We ran DFT (r2SCAN) on Sr6Mg13Sb13 (P-3) and found that its average vacancy-set energy is 1.05 eV. When Sc2Zr2Mn3Ni3Ru2 (P-6m2, No. 187) is calculated with DFT (r2SCAN), the average vacancy-set energy is 2.10 eV. When Sc2W3Si4 (scandium tungsten silicide) (Pnma, No. 62) is calculated with DFT (r2SCAN), the average vacancy-set energy is 1.76 eV. We ran DFT (LDA) on naldrettite (Pd2Sb) and found that its average vacancy-set energy is 0.91 eV. We ran DFT (r2SCAN) on BaAl4 (I4/mmm) and found that its average vacancy-set energy is 1.38 eV. When MnPd2 intermetallic (Pnma, No. 62) is calculated with DFT (r2SCAN), the average vacancy-set energy is 1.52 eV.